Formula; Symmetry; Theory; Remark; Result
amorphous Si13C58N6H23 (at.%, density 2.253 g/cm³); -; r2SCAN+rVV10; a learned potential made the glass; "modulus of elasticity 182.010 GPa; mean number of nearest neighbours 3.419; average nearest-neighbor bond length 1.621 Å; energy of formation 0.177 eV/atom; hydrostatic stress (compression positive) 3.101 GPa"
Pd5SbSe2; I4/mmm, no. 139; r2SCAN+rVV10; -; "modulus of elasticity 47.5 GPa; Poisson ratio 0.34; ρ_calc 9.19 g/cm³; bulk modulus of elasticity 47.6 GPa"
amorphous B43C57 (density 2.719 g/cm³); -; r2SCAN+rVV10; a learned potential made the glass; "modulus of elasticity 425 GPa; mean number of nearest neighbours 4.06; average nearest-neighbor bond length 1.604 Å; energy of formation 0.430 eV/atom; hydrostatic stress (compression positive) 7.8 GPa"
amorphous Si63C25N12 at 2.254 g/cm³; -; r2SCAN+rVV10; a learned potential made the glass; "modulus of elasticity 137 GPa; average nearest-neighbor bond length 2.035 Å; energy of formation 0.0777 eV/atom; hydrostatic stress (compression positive) -5.5 GPa"
amorphous Si80C20 (at.%, density 2.241 g/cm³); -; r2SCAN+rVV10; a learned potential made the glass; "modulus of elasticity 121.092 GPa; average nearest-neighbor bond length 2.217 Å; energy of formation 0.294 eV/atom; hydrostatic stress (compression positive) -6.430 GPa"
AgHgCdInS4; I-4; r2SCAN+rVV10; -; modulus of elasticity 40 GPa
amorphous Si55H45 (at.%, density 2.145 g/cm³); -; r2SCAN+rVV10; a learned potential made the glass; "modulus of elasticity 81.2 GPa; mean number of nearest neighbours 4.02; average nearest-neighbor bond length 2.309 Å; energy of formation 0.226 eV/atom; hydrostatic stress (compression positive) 7.8 GPa"